Simulation summary

## CsTl<sub>2</sub>InCl<sub>6</sub> (R3)
DFT-LDA results
unit cell volume (hexagonal axes, Z = 3): 956.1 Å³

## CoV<sub>2</sub>P<sub>4</sub>O<sub>14</sub> (P-1)
PBE+U results
unit cell volume: 253.9 Å³
number of formula units Z: 1

## Hf<sub>4</sub>CuN<sub>2</sub>S (P-6m2)
r2SCAN meta-GGA results
unit cell volume: 116.5 Å³
number of formula units Z: 1

## YSc3Te8 (C2)
r2SCAN meta-GGA results
unit cell volume: 682.5 Å³
number of formula units Z: 2

## Co5Fe (Cmmm)
EAM (force field) results
unit cell volume: 134.6 Å³
number of formula units Z: 2

## K<sub>3</sub>PmAc<sub>2</sub>S<sub>6</sub> (C2/m)
r2SCAN+rVV10 results
unit cell volume (Z = 2): 707.5 Å³

## Ru<sub>3</sub>Ir (Pmm2)
PET-OMat-S (machine-learned potential) results
unit cell volume (Z = 1): 55.74 Å³

## Li<sub>4</sub>Hg<sub>16</sub>Cd<sub>13</sub>Mn<sub>2</sub>Se<sub>32</sub> (Cmm2)
r2SCAN+rVV10 results
unit cell volume: 3696 Å³
number of atoms in the cell: 134

## GdMgAg2 (Fm-3m)
r2SCAN+rVV10 results
unit cell volume (Z = 4): 339.5 Å³

## C<sub>6</sub>H<sub>2</sub>B<sub>2</sub>Cl<sub>2</sub>Se<sub>4</sub> (P-1)
r2SCAN+D3(BJ) results
unit cell volume (Z = 1): 305.8 Å³

## MgTaRuCu (P4222)
r2SCAN meta-GGA results
unit cell volume: 243.6 Å³
number of formula units Z: 4

## aluminum (Al) (Pm)
r2SCAN meta-GGA results
unit cell volume: 1378 Å³
number of atoms in the cell: 77